First-principles data

- Eu3Cu8Sn4 (P63mc): DFT (r2SCAN) E_hull 15 meV/atom, atomization energy per atom 3.71 eV atom⁻¹, electronic density of states at the Fermi level N(EF) 0.53 per eV per atom, bare linear specific-heat coefficient γb 18.9 mJ/(mol K²), mass density 8.44 g/cm^3, formation energy with SOC -0.335 eV atom⁻¹
- monoclinic Ni3IrGa2 intermetallic (P2/m, #10): DFT (r2SCAN) E_hull 71 meV/atom, atomization energy per atom 4.72 eV atom⁻¹, electronic density of states at the Fermi level N(EF) 0.65 per eV per atom, bare linear specific-heat coefficient γb 9.18 mJ/(mol K²), mass density 11.57 g/cm^3, formation energy with SOC -0.265 eV atom⁻¹
- hexagonal NaMo3S3 (sodium molybdenum sulfide) (P63/m, #176): DFT (r2SCAN) E_hull 10 meV/atom, atomization energy per atom 4.69 eV atom⁻¹, electronic density of states at the Fermi level N(EF) 0.008 per eV per atom, bare linear specific-heat coefficient γb 0.133 mJ/(mol K²), mass density 4.96 g/cm^3
- Fe4GaAl3 (Pmmm): DFT (r2SCAN) E_hull 0.0 meV/atom, atomization energy per atom 4.26 eV atom⁻¹, electronic density of states at the Fermi level N(EF) 0.22 per eV per atom, bare linear specific-heat coefficient γb 4.16 mJ/(mol K²), mass density 6.08 g/cm^3
- monoclinic La4RuSe2S (P2/m, #10): r2SCAN+rVV10 E_hull 37 meV/atom, atomization energy per atom 5.78 eV atom⁻¹, electronic density of states at the Fermi level N(EF) 0.71 per eV per atom, bare linear specific-heat coefficient γb 13.36 mJ/(mol K²), mass density 6.41 g/cm^3
- tetragonal Y2CuAuAl6 intermetallic (P4mm, #99): DFT (r2SCAN) E_hull 1 meV/atom, atomization energy per atom 4.28 eV atom⁻¹, electronic density of states at the Fermi level N(EF) 0.25 per eV per atom, bare linear specific-heat coefficient γb 5.8 mJ/(mol K²), mass density 5.31 g/cm^3, formation energy with SOC -0.578 eV atom⁻¹
- monoclinic Ba3Zn2Ge4 (barium zinc germanide) (C2/m, #12): DFT (r2SCAN) E_hull 0.0 meV/atom, atomization energy per atom 3.35 eV atom⁻¹, electronic density of states at the Fermi level N(EF) 0.22 per eV per atom, bare linear specific-heat coefficient γb 4.77 mJ/(mol K²), mass density 5.60 g/cm^3
- Mg4CoSn (Immm): DFT (r2SCAN) E_hull 84 meV/atom, atomization energy per atom 2.52 eV atom⁻¹, electronic density of states at the Fermi level N(EF) 0.19 per eV per atom, bare linear specific-heat coefficient γb 2.70 mJ/(mol K²), mass density 3.70 g/cm^3, formation energy with SOC -0.046 eV atom⁻¹
- rhombohedral ordered Ta0.25Nb0.75S2 (R-3m, #166): r2SCAN+rVV10 E_hull 43 meV/atom, atomization energy per atom 5.62 eV atom⁻¹, electronic density of states at the Fermi level N(EF) 0.58 per eV per atom, bare linear specific-heat coefficient γb 4.11 mJ/(mol K²), mass density 4.96 g/cm^3, formation energy with SOC -1.177 eV atom⁻¹
- orthorhombic Fe3NiN (iron nickel nitride) (Cmcm, #63): DFT (r2SCAN) E_hull 89 meV/atom, atomization energy per atom 4.71 eV atom⁻¹, electronic density of states at the Fermi level N(EF) 0.48 per eV per atom, bare linear specific-heat coefficient γb 5.60 mJ/(mol K²), mass density 7.64 g/cm^3
- orthorhombic V5Rh6Ga intermetallic (Immm, #71): DFT (r2SCAN) E_hull 0.0 meV/atom, atomization energy per atom 5.41 eV atom⁻¹, electronic density of states at the Fermi level N(EF) 0.42 per eV per atom, bare linear specific-heat coefficient γb 11.9 mJ/(mol K²), mass density 9.62 g/cm^3
- monoclinic La3PdZn intermetallic (C2/m, #12): DFT (r2SCAN) E_hull 38 meV/atom, atomization energy per atom 3.92 eV atom⁻¹, electronic density of states at the Fermi level N(EF) 0.88 per eV per atom, bare linear specific-heat coefficient γb 10.35 mJ/(mol K²), mass density 7.12 g/cm^3
- tetragonal Ca2Au3Ga4Sb (calcium gold gallium antimonide) (P-4m2, #115): DFT (r2SCAN) E_hull 80 meV/atom, atomization energy per atom 3.36 eV atom⁻¹, electronic density of states at the Fermi level N(EF) 0.31 per eV per atom, bare linear specific-heat coefficient γb 7.3 mJ/(mol K²), mass density 8.40 g/cm^3, formation energy with SOC -0.546 eV atom⁻¹
- monoclinic Sc4TaFe19P12 (scandium tantalum iron phosphide) (Pm, #6): DFT (r2SCAN) E_hull 0.0 meV/atom, atomization energy per atom 4.90 eV atom⁻¹, electronic density of states at the Fermi level N(EF) 0.41 per eV per atom, bare linear specific-heat coefficient γb 34.9 mJ/(mol K²), mass density 6.65 g/cm^3, formation energy with SOC -0.639 eV atom⁻¹
- orthorhombic ZrCuGe (zirconium copper germanide) (Pnma, #62): DFT (r2SCAN) E_hull 5 meV/atom, atomization energy per atom 5.13 eV atom⁻¹, electronic density of states at the Fermi level N(EF) 0.40 per eV per atom, bare linear specific-heat coefficient γb 2.82 mJ/(mol K²), mass density 7.81 g/cm^3
- tetragonal TaNiPd6 intermetallic (I4/mmm, #139): DFT (r2SCAN) E_hull 26 meV/atom, atomization energy per atom 4.95 eV atom⁻¹, electronic density of states at the Fermi level N(EF) 0.34 per eV per atom, bare linear specific-heat coefficient γb 6.40 mJ/(mol K²), mass density 12.5 g/cm^3, formation energy with SOC -0.302 eV atom⁻¹